Simulation summary

## trigonal SbGaSO6 (P312)
r2SCAN+D3(BJ) results
volume of the unit cell (9 atoms): 97.34 Å³
volume per atom: 10.82 Å³

## triclinic InPSTe3 (P1)
PBEsol results
volume of the unit cell: 185.9 Å³
number of atoms in the cell: 6
volume per atom: 30.98 Å³

## monoclinic BiSbTe3 (C2/m)
PBE+D3(BJ) results
volume of the unit cell: 651.9 Å³
number of atoms in the cell: 20
volume per atom: 32.60 Å³

## rhombohedral Sn2ZnFeO6 (R3)
r²SCAN results
volume of the unit cell (hexagonal axes): 345.7 Å³
number of formula units Z: 3

## YZrInAl (P4mm)
HSE06 results
volume of the unit cell (4 atoms): 90.87 Å³
volume per atom: 22.72 Å³

## tetragonal HfLaNaO4 (P4/nmm)
PBEsol results
volume of the unit cell: 205.3 Å³
number of formula units Z: 2

## rhombohedral Al4CuMo (R-3m)
LDA results
volume of the unit cell (hexagonal axes, Z = 3): 292.7 Å³

## tetragonal FeRu3WSi5 (P4mm)
PBEsol results
volume of the unit cell (Z = 1): 122.5 Å³

## TlSc3O5 (Pnma)
HSE06 results
volume of the unit cell: 513.0 Å³
number of atoms in the cell: 36

## cubic Mg2Si (Fm-3m)
r2SCAN, at 300 K with vibrations results
volume of the unit cell (Z = 4): 258.5 Å³

## rhombohedral Bi2Se3 (R-3m)
PET-OMAD-S+D3(BJ) (machine-learned potential) results
volume of the unit cell (hexagonal axes): 398.5 Å³
number of atoms in the cell: 15

## cubic Sn2PdLi (Fm-3m)
r²SCAN results
volume of the unit cell: 304.5 Å³
number of atoms in the cell: 16
volume per atom: 19.03 Å³

## Tl3LaNp2Se6 (C2/m)
r2SCAN+rVV10 results
volume of the unit cell (Z = 2): 734.4 Å³

## tetragonal AgCsF3 (I4/mcm)
LDA results
remark: doubtful
volume of the unit cell: 322.8 Å³
number of atoms in the cell: 20

## Cu3Au-type PbPd3
r²SCAN results
volume of the unit cell (Z = 1): 67.79 Å³
volume per atom: 16.95 Å³

## InAl3As2P2 (P3m1)
PET-MAD-S 1.6 (machine-learned potential) results
volume of the unit cell (8 atoms): 183.9 Å³

## cubic In8Pd3Ni (Pm-3m)
PBEsol results
volume of the unit cell: 250.2 Å³
number of atoms in the cell: 12

## cubic IrK2Br6
r2SCAN+rVV10 results
volume of the unit cell (Z = 4): 1051 Å³

## trigonal AlNaTe2 (P-3m1)
PBEsol+D3(BJ) results
volume of the unit cell: 101.7 Å³
number of atoms in the cell: 4

## monoclinic Au3HfSc2 (P21/m)
r²SCAN results
volume of the unit cell (12 atoms): 238.1 Å³

## InGaSe2 (P63mc)
SevenNet-l3i5+D3(BJ) (machine-learned potential) results
volume of the unit cell: 215.8 Å³
number of formula units Z: 2

## wolframite-type TaScO4 (P2/c)
BLYP results
volume of the unit cell: 146.9 Å³
number of atoms in the cell: 12

## Cr(BF4)2 (C2/c)
r2SCAN+U results
volume of the unit cell (Z = 4): 533.7 Å³

## hexagonal NbP (P-6m2)
PET-MAD-S 1.6 (machine-learned potential) results
volume of the unit cell (2 atoms): 31.94 Å³

## hexagonal ZnTi4SiC2 (P-6m2)
PBEsol results
volume of the unit cell: 104.1 Å³
number of formula units Z: 1

## tetragonal Al5NiTi (P4/mmm)
r²SCAN results
volume of the unit cell (Z = 1): 106.3 Å³

## cubic AgTlCs2Cl6
r2SCAN+rVV10 results
volume of the unit cell (Z = 4): 1162 Å³

## cubic AlIrRuHf (F-43m)
r²SCAN results
volume of the unit cell (16 atoms): 243.2 Å³

## monoclinic PtNi4Ti4GeSi2 (Pm)
PET-OMat-S (machine-learned potential) results
volume of the unit cell (Z = 1): 166.3 Å³
volume per atom: 13.86 Å³

## monoclinic Np3InNa4N8 (C2/m)
r²SCAN results
volume of the unit cell: 456.3 Å³
number of formula units Z: 2

## monoclinic HfZnO3 (Cm)
PBE results
volume of the unit cell: 248.2 Å³
number of atoms in the cell: 20
volume per atom: 12.41 Å³

## Cu2ZnSiSe4 (P1)
r²SCAN results
volume of the unit cell (Z = 2): 338.6 Å³